Formula	Symmetry	Case	Method	Remark	Result	experiment
Pd2Bi intermetallic	I4/mmm, #139	-	r2SCAN meta-GGA	-	formation energy relative to the convex hull 31 meV per atom; E_coh per atom 3.73 eV per atom; D(EF) 0.39 per eV per atom; Sommerfeld constant without mass enhancement 2.73 mJ/(mol K²); ρ 12.56 g/cm3; ΔEf with SOC -0.170 eV per atom	-
cesium praseodymium silver telluride (CsPr2Ag3Te5)	Cmcm, #63	-	r²SCAN+rVV10	-	constant-volume heat capacity at 50 K 165 J/(mol K); constant-volume heat capacity at 100 K 236 J/(mol K); constant-volume heat capacity at 200 K 264 J/(mol K); constant-volume heat capacity at 298 K 270 J/(mol K); constant-volume heat capacity at 600 K 273 J/(mol K); constant-volume heat capacity at 1000 K 274 J/(mol K)	-
BaSr2Mg2Ga2 intermetallic	R-3m, #166	-	r2SCAN meta-GGA	-	formation energy relative to the convex hull 68 meV per atom; E_coh per atom 2.37 eV per atom; D(EF) 0.48 per eV per atom; Sommerfeld constant without mass enhancement 7.91 mJ/(mol K²); ρ 3.56 g/cm3	-
rubidium lutetium beryllium fluoride (RbLuBeF6)	P21/m, #11	-	r2SCAN meta-GGA	-	S_vib at 50 K 20.7 J/(mol K); S_vib at 100 K 68.4 J/(mol K); S_vib at 200 K 154.8 J/(mol K); S_vib at 298 K 222.3 J/(mol K); S_vib at 600 K 360.9 J/(mol K); S_vib at 1000 K 471.6 J/(mol K)	-
cobalt iron aluminum oxide (CoFeAlO4)	P4122, #91	-	r²SCAN+U	-	S_vib at 50 K 3.5 J/(mol K); S_vib at 100 K 18.2 J/(mol K); S_vib at 200 K 63.0 J/(mol K); S_vib at 298 K 107.1 J/(mol K); S_vib at 600 K 209.3 J/(mol K); S_vib at 1000 K 294.0 J/(mol K)	-
MoGeO2	R-3m	-1% uniaxial strain along [11-20]	PBEsol+DMFT	-	linear specific heat coefficient γ 3.256 mJ/(mol K²)	-
CoS	C2/m	-	r²SCAN+rVV10	-	constant-volume heat capacity at 50 K 9.2 J/(mol K); constant-volume heat capacity at 100 K 22.6 J/(mol K); constant-volume heat capacity at 200 K 38.6 J/(mol K); constant-volume heat capacity at 298 K 44.2 J/(mol K); constant-volume heat capacity at 600 K 48.4 J/(mol K); constant-volume heat capacity at 1000 K 49.4 J/(mol K)	CoS (P63/mmc): heat capacity = 47.7 J/(mol K) (298 K)
Zr2Ni2Cu intermetallic	P4/mbm, #127	-	r2SCAN meta-GGA	-	formation energy relative to the convex hull 57 meV per atom; E_coh per atom 5.25 eV per atom; D(EF) 0.68 per eV per atom; Sommerfeld constant without mass enhancement 8.05 mJ/(mol K²); ρ 7.71 g/cm3	-
HfTi2N	Cmmm	-	r2SCAN meta-GGA	-	specific heat capacity at 300 K 0.293 J/(g K); electronic heat capacity 1.2 J/(mol K)	-
MgSnTeO6	P-31c	-	r2SCAN meta-GGA	-	S_vib at 50 K 4.5 J/(mol K); S_vib at 100 K 25.2 J/(mol K); S_vib at 200 K 81.9 J/(mol K); S_vib at 298 K 137.7 J/(mol K); S_vib at 600 K 267.3 J/(mol K); S_vib at 1000 K 375.3 J/(mol K)	-
nickel rhodium zinc germanide (NiRh4Zn2Ge)	P4/mmm, #123	-	r2SCAN meta-GGA	-	formation energy relative to the convex hull 34 meV per atom; E_coh per atom 4.55 eV per atom; D(EF) 0.28 per eV per atom; Sommerfeld constant without mass enhancement 5.28 mJ/(mol K²); ρ 10.65 g/cm3	-
Ir5Ni intermetallic	P4/mmm, #123	-	PBEsol+DMFT	-	linear specific heat coefficient γ 15.372 mJ/(mol K²)	-
Ca2MgGa3	Cm	-	r2SCAN meta-GGA	-	formation energy relative to the convex hull 28 meV per atom; E_coh per atom 2.87 eV per atom; D(EF) 0.30 per eV per atom; Sommerfeld constant without mass enhancement 4.26 mJ/(mol K²); ρ 3.85 g/cm3	-
HfV2Ga4 intermetallic	I4/mmm, #139	(101) surface plane, 4.0 Å film	PBEsol+DMFT	-	linear specific heat coefficient γ 43.134 mJ/(mol K²)	-
Ca8Cu2Zn intermetallic	Cm, #8	-	r2SCAN meta-GGA	-	formation energy relative to the convex hull 93 meV per atom; E_coh per atom 2.36 eV per atom; D(EF) 0.74 per eV per atom; Sommerfeld constant without mass enhancement 19.2 mJ/(mol K²); ρ 2.40 g/cm3	-
Ni5Rh4Zn intermetallic	C2/m, #12	-	r2SCAN meta-GGA	-	formation energy relative to the convex hull 64 meV per atom; E_coh per atom 4.67 eV per atom; D(EF) 1.03 per eV per atom; Sommerfeld constant without mass enhancement 24.3 mJ/(mol K²); ρ 10.41 g/cm3	-
VCr7 intermetallic	I4/mmm, #139	-	r2SCAN meta-GGA	-	formation energy relative to the convex hull 12 meV per atom; E_coh per atom 3.62 eV per atom; D(EF) 0.43 per eV per atom; Sommerfeld constant without mass enhancement 8.08 mJ/(mol K²); ρ 6.65 g/cm3	-
magnesium boride (MgB)	Fmmm, #69	-	r2SCAN meta-GGA	-	formation energy relative to the convex hull 18 meV per atom; E_coh per atom 4.07 eV per atom; D(EF) 0.20 per eV per atom; Sommerfeld constant without mass enhancement 0.96 mJ/(mol K²); ρ 2.30 g/cm3	-
Mg2TeSe	I-42d	-	r²SCAN+rVV10	-	constant-volume heat capacity at 50 K 32.8 J/(mol K); constant-volume heat capacity at 100 K 60.0 J/(mol K); constant-volume heat capacity at 200 K 85.2 J/(mol K); constant-volume heat capacity at 298 K 92.4 J/(mol K); constant-volume heat capacity at 600 K 98.0 J/(mol K); constant-volume heat capacity at 1000 K 99.2 J/(mol K)	-
MnP-type ruthenium monophosphide (RuP)	-	-	r2SCAN meta-GGA	-	constant-volume heat capacity at 50 K 8.6 J/(mol K); constant-volume heat capacity at 100 K 21.8 J/(mol K); constant-volume heat capacity at 200 K 37.6 J/(mol K); constant-volume heat capacity at 298 K 43.4 J/(mol K); constant-volume heat capacity at 600 K 48.2 J/(mol K); constant-volume heat capacity at 1000 K 49.2 J/(mol K)	-
titanium tin telluride (TiSn2Te6)	R-3, #148	-	PBEsol+DMFT	-	linear specific heat coefficient γ 17.199 mJ/(mol K²)	-
SrAuGa intermetallic	P-6m2, #187	-	r2SCAN meta-GGA	-	formation energy relative to the convex hull 11 meV per atom; E_coh per atom 3.40 eV per atom; D(EF) 0.53 per eV per atom; Sommerfeld constant without mass enhancement 3.72 mJ/(mol K²); ρ 7.82 g/cm3; ΔEf with SOC -0.729 eV per atom	-
LaCu3 intermetallic	Pmmn, #59	-	r2SCAN meta-GGA	-	formation energy relative to the convex hull 42 meV per atom; E_coh per atom 4.03 eV per atom; D(EF) 0.60 per eV per atom; Sommerfeld constant without mass enhancement 5.64 mJ/(mol K²); ρ 7.43 g/cm3	-
amorphous As8Se92	-	-	r²SCAN+rVV10	a learned potential made the glass	vibrational contribution to the entropy at 300 K 5.36 k_B per atom; phonon zero-point energy 24.4 meV per atom	-